First-principles data

Crystal	Functional	Remark	Result
Er3Si5/Cd2SeTe (001)	r2SCAN with HSE06 band edges	this method failed a lab check: a barrier's change between two contacts on one III–V crystal; this method failed a lab check: a barrier's change between two nitrides or other such compounds on Si or Ge; 4f levels left out	electron barrier -0.473 eV; hole barrier 1.57 eV
Sr2Nb5O9 (001) on NaBr (100)	r2SCAN+rVV10 with HSE06 band edges	this method failed a lab check: a barrier's change between two metals on one substrate	electron barrier 2.49 eV; hole barrier 2.85 eV
GaN covered by a-Ga0.5Si0.5O1.5N0.17	r2SCAN with hybrid band edges	a learned potential made the glass; this method failed a lab check: barrier for electrons	electron barrier 2.058 eV
TiAl(101) on Ta3N5(011) (pseudobrookite structure)	r2SCAN+rVV10 with HSE06 band edges	-	electron barrier 0.21 eV